Calculated properties

Crystal; Space group; Theory; Result
tetragonal InMoTi2; P4/mmm, no. 123; r2SCAN; "average Bader charge of Ti 1.08 e; average Bader charge of Mo -1.26 e; average Bader charge of In -0.90 e"
rhombohedral CuRh3Ca2; R-3m, no. 166; r2SCAN; "average Bader charge of Ca 1.33 e; average Bader charge of Rh -0.81 e; average Bader charge of Cu -0.24 e"
orthorhombic AlNi2YSr2O7; Ima2, no. 46; r²SCAN+U; "average Bader charge of Sr 1.60 e; average Bader charge of Y 2.23 e; average Bader charge of Ni 1.22 e; average Bader charge of Al 2.55 e; average Bader charge of O -1.49 e"
orthorhombic Au4Cu2Ge; Cmmm, no. 65; r2SCAN; "average Bader charge of Cu 0.30 e; average Bader charge of Au -0.23 e; average Bader charge of Ge 0.31 e"
monoclinic YGd5N6; C2/m, no. 12; r2SCAN; "average Bader charge of Gd 1.85 e; average Bader charge of Y 1.97 e; average Bader charge of N -1.87 e"
triclinic C12H16N2O3; P-1, no. 2; r²SCAN+rVV10; "average Bader charge of C 0.29 e; average Bader charge of H 0.10 e; average Bader charge of O -1.03 e; average Bader charge of N -1.00 e"
trigonal OsCoSrO6; P312, no. 149; r²SCAN+U; "average Bader charge of Sr 1.72 e; average Bader charge of Co 1.56 e; average Bader charge of Os 2.72 e; average Bader charge of O -1.00 e"
La2CuFeO6; P21/c; r²SCAN+U; "average Bader charge of La 2.16 e; average Bader charge of Cu 1.35 e; average Bader charge of Fe 1.90 e; average Bader charge of O -1.26 e"
orthorhombic IrS2; Pnma, no. 62; r2SCAN; "average Bader charge of Ir 0.60 e; average Bader charge of S -0.30 e"
rhombohedral Ni15Co2Ca2; R-3m, no. 166; r2SCAN; "average Bader charge of Ca 1.37 e; average Bader charge of Co 0.20 e; average Bader charge of Ni -0.21 e"
TiCuZnGa; Pmmm; r2SCAN; "average Bader charge of Ti 1.28 e; average Bader charge of Cu -0.51 e; average Bader charge of Zn -0.25 e; average Bader charge of Ga -0.52 e"
monoclinic C4H8N6; P21/c, no. 14; r²SCAN+rVV10; "average Bader charge of C 0.57 e; average Bader charge of H 0.17 e; average Bader charge of N -0.61 e"
monoclinic Ga3Mo; C2/m, no. 12; r2SCAN; "average Bader charge of Mo 0.09 e; average Bader charge of Ga -0.03 e"
monoclinic MnRbHP3O10; C2, no. 5; r²SCAN+U; "average Bader charge of Rb 0.93 e; average Bader charge of Mn 1.98 e; average Bader charge of H 0.67 e; average Bader charge of P 3.88 e; average Bader charge of O -1.52 e"
orthorhombic Bi3AuBa; Pmn21, no. 31; r²SCAN+rVV10; "average Bader charge of Ba 1.29 e; average Bader charge of Au -0.76 e; average Bader charge of Bi -0.18 e"
spinel ZnCr2S4; Fd-3m; r2SCAN; "average Bader charge of Zn 0.98 e; average Bader charge of Cr 1.43 e; average Bader charge of S -0.96 e"
tetragonal ZnPdIrHf; I-4m2, no. 119; r2SCAN; "average Bader charge of Hf 1.80 e; average Bader charge of Ir -1.38 e; average Bader charge of Pd -0.71 e; average Bader charge of Zn 0.29 e"
monoclinic C12H12O4; C2/m, no. 12; r²SCAN+rVV10; "average Bader charge of C 0.33 e; average Bader charge of H 0.06 e; average Bader charge of O -1.19 e"
monoclinic Sn2ZrCl8; C2/m, no. 12; r²SCAN+rVV10; "average Bader charge of Zr 2.44 e; average Bader charge of Sn 1.40 e; average Bader charge of Cl -0.65 e"
monoclinic CrPd3Te8; C2/m, no. 12; r²SCAN+rVV10; "average Bader charge of Pd -0.15 e; average Bader charge of Cr 0.94 e; average Bader charge of Te -0.06 e"
rhombohedral TiFeTl2O6; R3, no. 146; r²SCAN+U; "average Bader charge of Tl 1.40 e; average Bader charge of Fe 1.94 e; average Bader charge of Ti 2.36 e; average Bader charge of O -1.18 e"
tetragonal NiFe5; P4/mmm, no. 123; r2SCAN; "average Bader charge of Fe 0.07 e; average Bader charge of Ni -0.33 e"
triclinic VHg2CsCl8; P-1, no. 2; r²SCAN+rVV10; "average Bader charge of Cs 0.89 e; average Bader charge of Hg 0.93 e; average Bader charge of V 1.75 e; average Bader charge of Cl -0.56 e"
Ca4Ta2O9; P-3c1; r2SCAN; "average Bader charge of Ca 1.59 e; average Bader charge of Ta 2.96 e; average Bader charge of O -1.37 e"